Calculated properties

* monoclinic GeSi2N4 (#11): r2SCAN+rVV10 ΔEf -0.96 eV per atom
* monoclinic Y2Na2B2TeO10 (#14): HSE06 computed smallest direct band-gap energy Eg,dir 5.09 eV